formula; space group; case; theory; remark; result
AlH2K; No. 63; -; r²SCAN's bands fitted to HSE06's (with spin-orbit coupling); -; HSE06+SOC band gap of the bands used 1.77 eV
LiV3O(PO4)3; P21/m; -; r²SCAN+U; -; magnetization M 0.2 Bohr magnetons per atom
Mg8Ga; I4/mmm; (100) surface, ending in Mg2Ga over 2 Mg; r2SCAN; -; work function 3.8 eV
RhTaTi; No. 63; -; r2SCAN; -; "L* 81; CIE 1976 a* coordinate -1; b* (CIELAB color) 4; CIELAB chroma C* 4"
Bi2Co2HfTi; No. 6; -; HSE06; -; "calculated Eg^dir 1.17 eV; calculated energy gap including spin-orbit interaction 1.13 eV; calculated Eg^dir (with SOC) 1.14 eV"
AgDySb2; No. 129; -; r2SCAN; -; "average Bader volume of Dy 17.9 Å3; average Bader volume of Ag 20.0 Å3; average Bader volume of Sb 29.8 Å3"
cubic BN; -; Vac_{B}-Vac_{N} complex; r2SCAN; -; lowest energy found at a separation of 2.99 Å relative to the nearest-neighbor pair (charge state 0) 1.93 eV
F6FrSe; No. 166; -; r2SCAN; -; "hole effective mass in the ab plane 23 m_e; mh* along c 26 m_e"
Cu3ZnZr8; No. 123; -; r2SCAN; -; "shear modulus 45.3 GPa; modulus of elasticity 120 GPa; negative ratio of transverse to axial strain 0.32; calculated density 6.97 g cm⁻³; bulk modulus under hydrostatic loading 111 GPa; universal elastic anisotropy (AU) 0.77"
Cd7S2Se3Te2; No. 160; -; PBEsol; without LO-TO splitting; ω_max(Γ) 278 cm⁻¹
Ge2MgO6V; No. 14; -; r²SCAN+U; -; "distance to the convex hull 53 meV per atom; calculated density 4.54 g cm⁻³"
InSe2Y; No. 160; -; r²SCAN+rVV10; -; electron effective mass m* 0.49 m_e
Cu4PdY; No. 216; -; r2SCAN; -; mean atomic volume 14 Å³/atom
PtTe4V; No. 10; -; r²SCAN+rVV10; -; "DOS within ~0.2 eV of EF 0.438 states/eV per atom; spin polarization P close to the Fermi level 22.97 %; maximum spin magnetic moment on a single atom 1.868 μ_B"
AsLa3S6; No. 36; at 300 K; r²SCAN+rVV10; -; "constant-volume volumetric heat capacity ρc_v 1.43 MJ/(m³ K); third-order anharmonic force in classically sampled thermal configurations as a percent of the harmonic force 19"
AlH24Mg7Mn4; No. 111; -; r2SCAN; -; "largest local moment 0.63 μ_B; saturation magnetisation μ_0M_s 0.00 T; energy of the lowest non-ferromagnetic order relative to the ferromagnetic state -3 meV per magnetic atom"
F5O7V4; No. 1; -; HSE06; -; calculated Eg^dir 2.71 eV
AgF6HK; No. 1; -; HSE06; -; calculated bandgap energy 2.5 eV
Cr4Nb5Ru; No. 123; -; r²SCAN+SOC; -; "local orbital moment on Ru for spin quantisation along the c axis 0.003 μ_B; Ru orbital moment for magnetization along the a axis 0.003 μ_B"
double perovskite Ba2GdNbO6; No. 87; -; r2SCAN; -; "distance to the convex hull 0.0 meV per atom; energy of cohesion 6.50 eV per atom; calculated density 6.71 g cm⁻³"
rock-salt MgO; -; Al_{Mg}-B_{Mg} complex; HSE06; Al_Mg–B_Mg can rearrange into a lower defect; "ε(+/2+) − Ev 5.43 eV; Ec − ε(+/2+) 1.11 eV"
Al3NbPtTi; No. 38; -; PBEsol; -; bulk modulus B0 155 GPa
(110)-oriented ClDyMoO4 surface; No. 12; top layer Cl, then O; r2SCAN; -; shift of the outer Cl atoms toward the vacuum, relative to the slab midplane 0.55 Å
Cs2IrNaO6; No. 225; -; PBEsol; -; bulk modulus B0 43 GPa